Calculated properties

Task: estimate the PBEsol, at the ground state's structure result for NaLiCaBr4 in Pnma.
Answer: estimated energy separation from the Ce³⁺ 5d state to the conduction band minimum 1.85 eV

Q: What does r²SCAN+U, at the ground state's structure give for Cs16Rb8La8H4OF42 in P1 (site: La1)?
A: The estimated energy separation from the Ce³⁺ 5d state to the conduction band minimum is 1.16 eV.

Task: estimate the r²SCAN+U, at the ground state's structure result for La2BeAl2O7 in P-421m.
Answer: estimated energy separation from the Ce³⁺ 5d state to the conduction band minimum 0.62 eV

Task: estimate the r²SCAN+U, at the ground state's structure result for Y3GaO6 in Cmc21.
Answer: estimated energy separation from the Ce³⁺ 5d state to the conduction band minimum 0.08 eV

Task: estimate the PBEsol, at the ground state's structure result for SrY2O4 in Pnma (site: Sr).
Answer: estimated energy separation from the Ce³⁺ 5d state to the conduction band minimum 0.70 eV